DFT results

PBEsol, harmonic gives Ba₄SbAsO [No. 107] (element: Ba) an edge ratio ν_high/ν_low of the lowest-frequency vibrational band gap calculated with PBEsol (1 if no gap opens) of 1.35, a harmonic ZPVE at the GGA-PBEsol level of 20.1 meV per atom, a vibrational entropy at 298 K (PBEsol) of 329.0 J/(mol K), a harmonic C_v(298 K) from PBEsol of 168.7 J/(mol K), a normalized first moment of the Ba partial phonon DOS (PBEsol) of 76 cm^-1 and a Ba RMS thermal displacement per Cartesian direction at 298 K from PBEsol of 0.143 angstrom. PBEsol, harmonic gives TiNb₃ [No. 63] an edge ratio ν_high/ν_low of the lowest-frequency vibrational band gap calculated with PBEsol (1 if no gap opens) of 1, a harmonic ZPVE at the GGA-PBEsol level of 27.6 meV per atom, a vibrational entropy at 298 K (PBEsol) of 141.6 J/(mol K) and a harmonic C_v(298 K) from PBEsol of 95.2 J/(mol K). PBEsol, harmonic gives UBN [Cmcm] an edge ratio ν_high/ν_low of the lowest-frequency vibrational band gap calculated with PBEsol (1 if no gap opens) of 2.3, a harmonic ZPVE at the GGA-PBEsol level of 80.6 meV per atom and a vibrational entropy at 298 K (PBEsol) of 52.2 J/(mol K). PBEsol, harmonic predicts that K₄Au₂O [No. 139] (element: K) has an edge ratio ν_high/ν_low of the lowest-frequency vibrational band gap calculated with PBEsol (1 if no gap opens) of 1.23, a harmonic ZPVE at the GGA-PBEsol level of 19.6 meV per atom, a vibrational entropy at 298 K (PBEsol) of 348.6 J/(mol K), a harmonic C_v(298 K) from PBEsol of 168.7 J/(mol K), a normalized first moment of the K partial phonon DOS (PBEsol) of 103 cm^-1 and a K RMS thermal displacement per Cartesian direction at 298 K from PBEsol of 0.203 angstrom. PBEsol, harmonic gives LuNbC2 [R-3m] an edge ratio ν_high/ν_low of the lowest-frequency vibrational band gap calculated with PBEsol (1 if no gap opens) of 1.48, a harmonic ZPVE at the GGA-PBEsol level of 67.2 meV per atom and a vibrational entropy at 298 K (PBEsol) of 75.6 J/(mol K). PBEsol, harmonic gives CaZnNF [No. 166] (element: Zn) an edge ratio ν_high/ν_low of the lowest-frequency vibrational band gap calculated with PBEsol (1 if no gap opens) of 1, a harmonic ZPVE at the GGA-PBEsol level of 50.3 meV per atom, a vibrational entropy at 298 K (PBEsol) of 93.2 J/(mol K), a harmonic C_v(298 K) from PBEsol of 85.2 J/(mol K), a normalized first moment of the Zn partial phonon DOS (PBEsol) of 168 cm^-1 and a Zn RMS thermal displacement per Cartesian direction at 298 K from PBEsol of 0.084 angstrom. PBEsol, harmonic gives MoBeGe [Cmcm] (element: Ge) an edge ratio ν_high/ν_low of the lowest-frequency vibrational band gap calculated with PBEsol (1 if no gap opens) of 1.62, a harmonic ZPVE at the GGA-PBEsol level of 60.5 meV per atom, a vibrational entropy at 298 K (PBEsol) of 63.6 J/(mol K), a harmonic C_v(298 K) from PBEsol of 59.7 J/(mol K), a normalized first moment of the Ge partial phonon DOS (PBEsol) of 192 cm^-1 and a Ge RMS thermal displacement per Cartesian direction at 298 K from PBEsol of 0.062 angstrom.